Simulation summary

Calculations on rhombohedral K₂CeI₆ (potassium cerium iodide) (#148) with r2SCAN+rVV10 yield a convex hull distance ΔE_hull of 44 meV atom⁻¹, a cohesive energy of 3.13 eV per atom, a calculated density of 4.13 g/cc and a formation energy per atom including spin-orbit coupling of -1.465 eV per atom. Calculations on orthorhombic PbVO₂(SeO₃)F (#61) with r²SCAN yield a convex hull distance ΔE_hull of 0.0 meV atom⁻¹, a cohesive energy of 4.64 eV per atom, a calculated density of 5.56 g/cc and a formation energy per atom including spin-orbit coupling of -1.810 eV per atom. In the lab, PbVO2(SeO3)F (orthorhombic) shows a density of 5.563 g/cm³ (calculated from X-ray cell).